DFT results

When rhombohedral Ba3ScRhO6 (space group #167) is calculated with DFT-r2SCAN, the electric field gradient V_zz at Ba is 12.2 ×10²¹ V/m², the η of the EFG at Ba is 0.11, the magnitude of C_Q(Ba) is 69.5 MHz, the highest pure quadrupole resonance frequency of barium is 34.8 MHz, the electric field gradient V_zz at Sc is -5.49 ×10²¹ V/m² and the η of the EFG at Sc is 0.00.

We ran DFT-r2SCAN on orthorhombic RhPd5 (space group #65) and found that its electric field gradient V_zz at Rh is -0.77 ×10²¹ V/m² and its η of the EFG at Rh is 0.02.

When BaPd2Al3 (space group Cmcm) is calculated with DFT-r2SCAN, the electric field gradient V_zz at Ba is -12.5 ×10²¹ V/m², the η of the EFG at Ba is 0.56, the magnitude of C_Q(Ba) is 71.3 MHz, the highest pure quadrupole resonance frequency of barium is 37.4 MHz, the electric field gradient V_zz at Pd is -6.11 ×10²¹ V/m² and the η of the EFG at Pd is 0.33.

When Rh6Zn2B (space group Fm-3m) is calculated with DFT-r2SCAN, the electric field gradient V_zz at Rh is -4.32 ×10²¹ V/m², the η of the EFG at Rh is 0.00, the electric field gradient V_zz at Zn is 0.00 ×10²¹ V/m² and the electric field gradient V_zz at B is 0.00 ×10²¹ V/m².

When C15H17N3O2S (space group P-1) is calculated with r2SCAN+rVV10, the electric field gradient V_zz at S is 19.4 ×10²¹ V/m², the η of the EFG at S is 0.96, the magnitude of C_Q(S) is 32.5 MHz and the highest pure quadrupole resonance frequency of sulfur is 18.6 MHz.

We ran DFT-r2SCAN on cubic BaOsGa3 (space group #221) and found that its electric field gradient V_zz at Ba is 0.00 ×10²¹ V/m², its electric field gradient V_zz at Os is 0.00 ×10²¹ V/m², its electric field gradient V_zz at Ga is -22.7 ×10²¹ V/m², its η of the EFG at Ga is 0.00, its magnitude of C_Q(Ga) is 94.0 MHz and its highest pure quadrupole resonance frequency of gallium is 47.0 MHz.

We ran DFT-r2SCAN on rhombohedral LaScZn17 (space group #160) and found that its electric field gradient V_zz at La is -0.66 ×10²¹ V/m², its η of the EFG at La is 0.00, its magnitude of C_Q(La) is 3.30 MHz, its highest pure quadrupole resonance frequency of lanthanum is 0.707 MHz, its electric field gradient V_zz at Sc is -0.53 ×10²¹ V/m² and its η of the EFG at Sc is 0.00.

When tetragonal La2NiIn (space group #123) is calculated with DFT-r2SCAN, the electric field gradient V_zz at La is 0.11 ×10²¹ V/m², the η of the EFG at La is 0.00, the magnitude of C_Q(La) is 0.562 MHz, the highest pure quadrupole resonance frequency of lanthanum is 0.120 MHz, the electric field gradient V_zz at Ni is 0.10 ×10²¹ V/m² and the η of the EFG at Ni is 0.00.

We ran DFT-r2SCAN on triclinic CsSbO(OH)4 (space group #2) and found that its electric field gradient V_zz at Cs is 1.28 ×10²¹ V/m², its η of the EFG at Cs is 0.75, its magnitude of C_Q(Cs) is 0.106 MHz, its highest pure quadrupole resonance frequency of cesium is 0.021 MHz, its electric field gradient V_zz at Sb is 5.17 ×10²¹ V/m² and its η of the EFG at Sb is 0.87.

We ran r2SCAN+rVV10 on orthorhombic Cs2LiHgBr5 (space group #36) and found that its electric field gradient V_zz at Li is -0.056 ×10²¹ V/m², its magnitude of C_Q(Li) is 0.054 MHz and its highest pure quadrupole resonance frequency of lithium is 0.029 MHz.

We ran r2SCAN+rVV10 on orthorhombic AcI2Cl (space group #63) and found that its electric field gradient V_zz at Cl is -4.87 ×10²¹ V/m², its η of the EFG at Cl is 0.30, its magnitude of C_Q(Cl) is 9.62 MHz and its highest pure quadrupole resonance frequency of chlorine is 4.88 MHz.

We ran DFT-r2SCAN on tetragonal Zr12TiZn3 (space group #123) and found that its electric field gradient V_zz at Ti is -2.13 ×10²¹ V/m², its η of the EFG at Ti is 0.00, its magnitude of C_Q(Ti) is 12.7 MHz and its highest pure quadrupole resonance frequency of titanium is 2.73 MHz.

When orthorhombic Ba4ZnSi3 (space group #25) is calculated with DFT-r2SCAN, the electric field gradient V_zz at Zn is 10.0 ×10²¹ V/m², the η of the EFG at Zn is 0.45, the magnitude of C_Q(Zn) is 29.5 MHz and the highest pure quadrupole resonance frequency of zinc is 8.53 MHz.

We ran DFT-r2SCAN on La2Au2In (space group P4/mbm) and found that its electric field gradient V_zz at La is 2.25 ×10²¹ V/m², its magnitude of C_Q(La) is 11.2 MHz, its highest pure quadrupole resonance frequency of lanthanum is 2.39 MHz, its electric field gradient V_zz at In is 5.00 ×10²¹ V/m² and its η of the EFG at In is 0.00.

When tetragonal CuFeAlS4 (space group #91) is calculated with DFT-r2SCAN, the electric field gradient V_zz at Al is -0.23 ×10²¹ V/m², the η of the EFG at Al is 0.96, the magnitude of C_Q(Al) is 0.804 MHz and the highest pure quadrupole resonance frequency of aluminum is 0.214 MHz.

When CaSc2Ag3 (space group P4/mmm) is calculated with DFT-r2SCAN, the electric field gradient V_zz at Ca is -1.86 ×10²¹ V/m², the η of the EFG at Ca is 0.00, the magnitude of C_Q(Ca) is 1.83 MHz, the highest pure quadrupole resonance frequency of calcium is 0.393 MHz, the electric field gradient V_zz at Sc is 0.63 ×10²¹ V/m² and the η of the EFG at Sc is 0.00.

When tetragonal Ba2Au3In4Sn (space group #115) is calculated with DFT-r2SCAN, the electric field gradient V_zz at Ba is 3.96 ×10²¹ V/m², the η of the EFG at Ba is 0.87, the magnitude of C_Q(Ba) is 22.6 MHz, the highest pure quadrupole resonance frequency of barium is 12.6 MHz, the electric field gradient V_zz at Sn is -16.1 ×10²¹ V/m² and the η of the EFG at Sn is 0.00.

We ran r2SCAN+rVV10 on RbNaBeCl4 (space group P21/m) and found that its electric field gradient V_zz at Rb is -2.49 ×10²¹ V/m², its η of the EFG at Rb is 0.99, its magnitude of C_Q(Rb) is 8.05 MHz, its highest pure quadrupole resonance frequency of rubidium is 4.63 MHz, its electric field gradient V_zz at Na is -0.44 ×10²¹ V/m² and its η of the EFG at Na is 0.73.

When tetragonal BaCuBiAs (space group #129) is calculated with r2SCAN+rVV10, the electric field gradient V_zz at Ba is -0.87 ×10²¹ V/m², the η of the EFG at Ba is 0.00, the magnitude of C_Q(Ba) is 4.97 MHz, the highest pure quadrupole resonance frequency of barium is 2.49 MHz, the electric field gradient V_zz at Cu is -0.21 ×10²¹ V/m² and the η of the EFG at Cu is 0.00.

When tetragonal Zr4GaSn (space group #124) is calculated with DFT-r2SCAN, the electric field gradient V_zz at Zr is 5.76 ×10²¹ V/m², the η of the EFG at Zr is 0.38, the magnitude of C_Q(Zr) is 24.5 MHz, the highest pure quadrupole resonance frequency of zirconium is 7.16 MHz, the electric field gradient V_zz at Ga is 7.33 ×10²¹ V/m² and the η of the EFG at Ga is 0.00.

We ran DFT-r2SCAN on hexagonal Ta2Cr3Ge (space group #194) and found that its electric field gradient V_zz at Ta is -10.8 ×10²¹ V/m², its η of the EFG at Ta is 0.00, its magnitude of C_Q(Ta) is 828 MHz, its highest pure quadrupole resonance frequency of tantalum is 177 MHz, its electric field gradient V_zz at Cr is 5.51 ×10²¹ V/m² and its η of the EFG at Cr is 0.40.

When Tutton salt Tl2Zn(SeO4)2·6H2O is calculated with DFT-r2SCAN, the electric field gradient V_zz at Tl is -3.49 ×10²¹ V/m², the η of the EFG at Tl is 0.76, the electric field gradient V_zz at Zn is -3.08 ×10²¹ V/m², the η of the EFG at Zn is 0.36, the magnitude of C_Q(Zn) is 9.10 MHz and the highest pure quadrupole resonance frequency of zinc is 2.66 MHz.

We ran r2SCAN+rVV10 on tetragonal NH4BC4N4 (space group #88) and found that its electric field gradient V_zz at B is 0.00 ×10²¹ V/m².

When triclinic AgVICl6 (space group #1) is calculated with r2SCAN+rVV10, the electric field gradient V_zz at I is 164 ×10²¹ V/m², the η of the EFG at I is 0.24, the magnitude of C_Q(I) is 2726 MHz and the highest pure quadrupole resonance frequency of iodine is 808 MHz.